{"compound": "InGe", "space_group": "Fd-3m", "method": "PET-OMAD-S (machine-learned potential)", "volume of the conventional unit cell (16 atoms) [Å³]": 349.3}
{"compound": "GdNaRb2H6", "space_group": "Fm-3m", "method": "r2SCAN", "volume of the conventional unit cell [Å³]": 750.4, "number of atoms in the cell": 40, "volume per atom [Å³]": 18.76}
{"compound": "RbO2F2", "space_group": "C2/m", "method": "PBEsol", "volume of the conventional unit cell (Z = 2) [Å³]": 204.2}
{"compound": "NbLuSr2O6", "space_group": "I4mm", "method": "r2SCAN", "volume of the conventional unit cell [Å³]": 283.2, "number of formula units Z": 2}